First-principles data

We ran r2SCAN meta-GGA on Ta3GeB (space group Cmcm, #63) and found that its calculated Eg is 0.00 eV. When Bi2CuO4 (P4/ncc) is measured, the band gap is 1.7 eV. When Bi2CuO4 (space group P4/ncc) is calculated with HSE06 hybrid DFT, the calculated Eg is 3.09 eV. We ran vdW-DF-cx on HfWO4 (space group I41md, #109) (keeping the IrWO4 lattice) and found that its calculated Eg is 0.00 eV. Experiment gives Na2ZnSnS4 (tetragonal, I-4) a band gap of 3.1 eV. We ran r²SCAN+rVV10 on Na2ZnSnS4 (space group Pc, #7) and found that its calculated Eg is 2.59 eV.